Simulation summary

compound  symmetry  theory  result
Hf4Zn2Ga5  P2/m  r²SCAN  volume of the conventional unit cell (11 atoms) 190.1 Å³; volume per atom 17.28 Å³
monoclinic Ra2SiO4  C2/m, #12  r²SCAN  volume of the conventional unit cell 490.3 Å³; number of atoms in the cell 28
nickel (Ni)  -  LDA  volume of the conventional unit cell (4 atoms) 40.19 Å³
hexagonal CaZnSn  P6_3mc, #186  PBEsol  volume of the conventional unit cell (6 atoms) 136.9 Å³
tetragonal Ta5Pd2  I4/mmm, #139  r²SCAN+rVV10  volume of the conventional unit cell 236.7 Å³; number of formula units Z 2
rhombohedral boron subphosphide (B6P)  R-3m, #166  PET-OMAD-S+D3(BJ) (machine-learned potential)  volume of the conventional unit cell (hexagonal axes, Z = 6) 357.6 Å³; volume per atom 8.514 Å³
Ce2Ta2C3  C2/m  r²SCAN  volume of the conventional unit cell (Z = 2) 209.2 Å³; volume per atom 14.94 Å³
tetragonal Sr2PtTeO6  I4/m, #87  PET-MAD-S 1.6 (machine-learned potential)  volume of the conventional unit cell 270.3 Å³; number of atoms in the cell 20; volume per atom 13.52 Å³
tetragonal Nb5Ga3  I4/mcm, #140  vdW-DF2  volume of the conventional unit cell 579.2 Å³; number of formula units Z 4
tetragonal Li3InAl2Te6  I-4, #82  r²SCAN  volume of the conventional unit cell (48 atoms) 1499 Å³
orthorhombic zirconium monosilicide (ZrSi)  Cmmm, #65  LDA  volume of the conventional unit cell (4 atoms) 68.18 Å³
HfCoAs  F-43m  r²SCAN  volume of the conventional unit cell 192.0 Å³; number of formula units Z 4